DFT results

| Compound | Space group | Functional | Result |
|---|---|---|---|
| tetragonal SiS2 | I-42d | r2SCAN shifted to the HSE06 gap | static refractive index n(0) 2.25; electronic dielectric constant 5.06; optical constant n at 589 nm 2.33; long-wavelength Δn 0.057; Δn(589 nm) 0.058; Abbe number (ν<sub>d</sub>) 22 |
| PbFCl-type HoSF | - | r2SCAN + spin-orbit coupling | intrinsic a-axis conductivity normalised by the relaxation time τ at 900 K 0.00027 ×10¹⁸ per Ω m s; c-axis electrical conductivity per relaxation time σ/τ of the undoped material at 900 K 7e-05 ×10¹⁸ per Ω m s |
| KLuCr<sub>2</sub>O<sub>8</sub> | P-3m1 | DFT (r2SCAN) | average K Bader charge 0.90 e; average Lu Bader charge 2.31 e; average Cr Bader charge 2.22 e; average O Bader charge -0.96 e |
| NaCdCl<sub>3</sub> | Pnma | r2SCAN+rVV10 | magnetic moment 0.00 μB/atom |